Computed values

B11 TiAg (space group P4/nmm, tetragonal) by DFT (PBEsol) -> unit cell volume (Z = 2) 66.29 Å³, volume per atom 16.57 Å³
NaVO2 (space group Pnma) by r2SCAN+U -> unit cell volume (16 atoms) 198.1 Å³
HfSiO4 (hafnium(IV) silicate) (space group P2_1/c, monoclinic) by SevenNet-l3i5 (machine-learned potential) -> unit cell volume (12 atoms) 121.8 Å³
Nb2 Sn6 V4 Y1 (space group C222, orthorhombic) by DFT (PBEsol) -> unit cell volume (26 atoms) 499.6 Å³
Bi2 Sc3 Se1 (space group C2/m, monoclinic) by HSE06 hybrid DFT -> unit cell volume 295.5 Å³, number of atoms in the cell 12
CrAg3 (space group I4/mmm) by DFT-LDA -> unit cell volume 124.9 Å³, number of formula units Z 2, volume per atom 15.61 Å³
Al1 Fe1 H6 K1 (space group P312, trigonal) by MACE-MPA-0 (machine-learned potential) -> unit cell volume 93.29 Å³, number of atoms in the cell 9
Na1 S2 Tl1 (space group Pna2_1, orthorhombic) by r2SCAN meta-GGA -> unit cell volume 453.1 Å³, number of formula units Z 4
Ag2 Mg1 Mn2 O6 (space group R-3, rhombohedral) by HSE06 hybrid DFT -> unit cell volume (hexagonal axes) 381.4 Å³, number of atoms in the cell 33
MgCd2STe2 (space group P3m1) by DFT (PBEsol) -> unit cell volume 181.3 Å³, number of atoms in the cell 6
Ge1 Ni2 Pd2 Sn1 (space group P-1, triclinic) by MACE-MPA-0 (machine-learned potential) -> unit cell volume 182.0 Å³, number of formula units Z 2
Li1 Mn1 Ni1 Sn1 (space group F-43m, cubic) by r2SCAN meta-GGA -> unit cell volume (Z = 4) 227.7 Å³
Fe1 Sb2 Y6 (space group P-62m, hexagonal) by DFT (PBE) -> unit cell volume (Z = 1) 244.7 Å³
Ge1 Mg1 O6 Sc2 (space group R3, rhombohedral) by r2SCAN meta-GGA -> unit cell volume (hexagonal axes, Z = 3) 317.7 Å³
Cs1 Te6 U2 (space group Immm, orthorhombic) by DFT (PBE) -> unit cell volume (18 atoms) 667.4 Å³
Br3 I1 O1 Rb1 Ta1 (space group P1, triclinic) by rVV10 -> unit cell volume (7 atoms) 209.0 Å³